Computed values

1. MoReB2 (Amm2): DFT (r2SCAN) conventional cell volume (Z = 2) 80.96 Å³
2. RePN3 (C2/c): DFT (r2SCAN) unit cell volume (40 atoms) 386.8 Å³
3. Cd3As2 (Cmcm): r²SCAN+rVV10 cell volume V (20 atoms) 500.2 Å³, volume per atom 25.01 Å³
4. Rb5S2Cl (Pnma): r²SCAN+rVV10 volume of the unit cell (32 atoms) 1093 Å³